Simulation summary

r2SCAN+D3(BJ) predicts that ScCsGeBr<sub>6</sub> (P312) has a unit-cell volume of 344.8 Å³ and a number of atoms in the cell of 9.
TM gives GaAlBi<sub>2</sub>O<sub>6</sub> (Cm) (remark: doubtful: the cell isn't fully relaxed) a unit-cell volume of 244.7 Å³ and a number of atoms in the cell of 20.
PBEsol gives HP3-SiS<sub>2</sub> a unit-cell volume (Z = 4) of 260.2 Å³.
r2SCAN gives Li<sub>2</sub>CN<sub>2</sub> (I4/mmm) a unit-cell volume (Z = 2) of 116.4 Å³.
r2SCAN gives Ca<sub>4</sub>P<sub>2</sub>Se (Pnma) a unit-cell volume of 732.2 Å³ and a number of atoms in the cell of 28.
r2SCAN+SOC predicts that IrRuCaAs<sub>2</sub> (I-4m2) has a unit-cell volume of 187.9 Å³ and a number of atoms in the cell of 10.
MACE-MPA-0 (machine-learned potential) gives DyIrAl2 (Cmcm) (remark: not the ground state) a unit-cell volume (Z = 4) of 305.4 Å³.
BLYP gives HgCdTe<sub>2</sub> (P-4m2) a unit-cell volume of 158.0 Å³ and a number of formula units Z of 1.
LDA predicts that CuIr<sub>2</sub> (I4/mmm) has a unit-cell volume (Z = 2) of 78.27 Å³ and a volume per atom of 13.05 Å³.
LDA gives YScO3 (P63/mmc) a unit-cell volume (Z = 2) of 128.5 Å³.
r2SCAN+rVV10 predicts that ZnSr<sub>2</sub>P<sub>2</sub> (Ibam) has a unit-cell volume of 495.4 Å³ and a number of formula units Z of 4.
r2SCAN gives VRe (R-3m) a unit-cell volume (hexagonal axes) of 85.54 Å³, a number of formula units Z of 3 and a volume per atom of 14.26 Å³.
r2SCANh gives Zn12HfGe5O24 (P1) a unit-cell volume of 562.4 Å³, a number of atoms in the cell of 42 and a volume per atom of 13.39 Å³.
rVV10 gives HgS (C2) a unit-cell volume of 300.8 Å³, a number of atoms in the cell of 12 and a volume per atom of 25.07 Å³.
PET-OMAD-S+D3(BJ) (machine-learned potential) gives HfSSe (C2/m) a unit-cell volume of 258.6 Å³, a number of atoms in the cell of 12 and a volume per atom of 21.55 Å³.
r2SCAN gives Na<sub>4</sub>TeO<sub>5</sub> (P-1) a unit-cell volume (Z = 2) of 242.6 Å³.